Computed values

Within r2SCAN+rVV10, Sr₆P₃N (#148) is found to have a mean Bader effective charge QB of Sr of 1.39 e, a mean Bader effective charge QB of P of -2.10 e and a mean Bader effective charge QB of N of -2.05 e. Within DFT-r2SCAN, Y₃RhIr₂ (#65) is found to have a mean Bader effective charge QB of Y of 1.67 e, a mean Bader effective charge QB of Rh of -1.42 e and a mean Bader effective charge QB of Ir of -1.79 e. Ce₃AmV₄O₁₆ (#115) was studied in r2SCAN+U, where its mean Bader effective charge QB of Ce equals 2.28 e, its mean Bader effective charge QB of Am equals 2.18 e, its mean Bader effective charge QB of V equals 2.27 e and its mean Bader effective charge QB of O equals -1.13 e. Within r2SCAN+U, Na4Cu3FeO8 (R-3m) is found to have a mean Bader effective charge QB of Na of 0.86 e, a mean Bader effective charge QB of Cu of 1.37 e, a mean Bader effective charge QB of Fe of 1.88 e and a mean Bader effective charge QB of O of -1.18 e. Within r2SCAN+rVV10, KIn₂Sn₂Cl₇ (#44) is found to have a mean Bader effective charge QB of K of 0.90 e, a mean Bader effective charge QB of In of 0.78 e, a mean Bader effective charge QB of Sn of 1.28 e and a mean Bader effective charge QB of Cl of -0.72 e. Cr4SnGeC2 (P-6m2) was studied in DFT-r2SCAN, where its mean Bader effective charge QB of Cr equals 1.09 e, its mean Bader effective charge QB of Sn equals -0.49 e, its mean Bader effective charge QB of Ge equals -0.64 e and its mean Bader effective charge QB of C equals -1.61 e. Mg2Ga2Al3 (Cmmm) was studied in DFT-r2SCAN, where its mean Bader effective charge QB of Mg equals 1.54 e, its mean Bader effective charge QB of Ga equals -1.08 e and its mean Bader effective charge QB of Al equals -0.31 e. BaMgGaSn₂ (#119) was studied in DFT-r2SCAN, where its mean Bader effective charge QB of Ba equals 1.25 e, its mean Bader effective charge QB of Mg equals 1.47 e, its mean Bader effective charge QB of Ga equals -0.30 e and its mean Bader effective charge QB of Sn equals -1.21 e. YPd2Ga2 (I4/mmm) was studied in DFT-r2SCAN, where its mean Bader effective charge QB of Y equals 1.81 e, its mean Bader effective charge QB of Pd equals -1.17 e and its mean Bader effective charge QB of Ga equals 0.26 e. Mg₇Al₂₂O₄₀ (#8) was studied in DFT-r2SCAN, where its mean Bader effective charge QB of Mg equals 1.74 e, its mean Bader effective charge QB of Al equals 2.58 e and its mean Bader effective charge QB of O equals -1.72 e. Hf₂Zn₃Al (#194) was studied in DFT-r2SCAN, where its mean Bader effective charge QB of Hf equals 1.05 e, its mean Bader effective charge QB of Zn equals -0.86 e and its mean Bader effective charge QB of Al equals 0.47 e. Within r2SCAN+rVV10, InGa2Bi2 (P4/mbm) is found to have a mean Bader effective charge QB of In of 0.25 e, a mean Bader effective charge QB of Ga of -0.02 e and a mean Bader effective charge QB of Bi of -0.10 e.